Simulation summary

r²SCAN predicts that Ag$_{2}$VO$_{2}$(AsO$_{4}$) [No. 2] has a formation enthalpy of -1.42 eV/atom. SevenNet-l3i5 (machine-learned potential) gives La2Pd2Sn [P4/mbm] an isotropic shear modulus μ (Hill approximation) of 15.01 GPa, a modulus of elasticity (Hill average) of 42.07 GPa, an elastic stiffness c11 of 87.59 GPa, an elastic stiffness c12 of 57.67 GPa, an elastic stiffness c13 of 65.74 GPa and an elastic stiffness c33 of 90.91 GPa. PBEsol predicts that antiperovskite Cu4N [Pm-3m] has an atomic volume of 11.0 Å^3/atom. PBEsol predicts that the neutral point defect v$_{\mathrm{Ir}}$ in ZrTaIr$_{2}$ [No. 123] (32-atom cell, from the pure elements) has a formation enthalpy of 2.89 eV.